First-principles data

Li4HgAs2Se8 in P-4
functional: r2SCAN meta-GGA
net spin moment: 0.00 μB per atom

AlB2-type niobium diboride, external pressure of 2 GPa
functional: rev-vdW-DF2
atomic volume: 9.2 Å^3/atom